First-principles data

* Ca2C in Fm-3m: PET-OMat-S (machine-learned potential) volume of the unit cell (12 atoms) 246.0 Å³
* SrInN (strontium indium nitride) in P4/nmm: rev-vdW-DF2 volume of the unit cell 124.8 Å³, number of atoms in the cell 6
* CaTaNbRu3 intermetallic in I4/mmm: GGA-PBEsol volume of the unit cell (Z = 4) 403.3 Å³
* ordered In0.4Ga0.6Sb in Imm2: MACE-MPA-0 (machine-learned potential) volume of the unit cell (20 atoms) 643.9 Å³
* BaSO4 in I41/amd: PET-OMat-S (machine-learned potential) volume of the unit cell (Z = 4) 402.5 Å³
* Cd4SSe2Te in R3m: rev-vdW-DF2 volume of the unit cell (hexagonal axes) 729.1 Å³, number of formula units Z 3
* MnGe4S5 in I4: GGA-PBEsol (remark: not the ground state) volume of the unit cell (20 atoms) 371.7 Å³
* LaRh2Ga2 in P4/nmm: r²SCAN volume of the unit cell (10 atoms) 188.2 Å³, volume per atom 18.82 Å³
* rock-salt CsF: DFT-LDA volume of the unit cell (8 atoms) 196.8 Å³
* LaLuO3 (lanthanum lutetium oxide) in I4/mcm: SevenNet-0 (machine-learned potential) volume of the unit cell (Z = 4) 292.7 Å³
* Co2Ag2Cd9 in Fmm2: GGA-PBE volume of the unit cell (Z = 8) 2028 Å³
* PdPt intermetallic in Fd-3m: MACE-MPA-0 (machine-learned potential) volume of the unit cell (Z = 16) 494.4 Å³
* Co5Ti intermetallic in Amm2: r²SCAN (remark: doubtful) volume of the unit cell (Z = 2) 136.0 Å³, volume per atom 11.33 Å³
* Pt2Ni2AgRu3 intermetallic in P1: PET-OMat-S (machine-learned potential) volume of the unit cell 223.3 Å³, number of formula units Z 2
* Sc3C2 (scandium carbide) in R-3m: r2SCAN+rVV10 volume of the unit cell (hexagonal axes, 15 atoms) 250.1 Å³, volume per atom 16.67 Å³
* Y4SbP2Bi in P4/mmm: GGA-PBEsol volume of the unit cell 206.4 Å³, number of atoms in the cell 8